* AgCaSbTe$_3$ in P2$_1$/m, Te self-interstitial: r2SCAN+rVV10 with HSE06 band edges luminescence band width at room temperature for capture of an electron by the defect with charge +1 0.24 eV
* MgGe$_2$O$_5$ in P$\bar{1}$, N at the O position, Wyckoff site 2i, x = 0.41, y = 0.2, z = 0.0: r2SCAN with HSE06 band edges emission FWHM at room temperature for hole capture in charge state -1 0.71 eV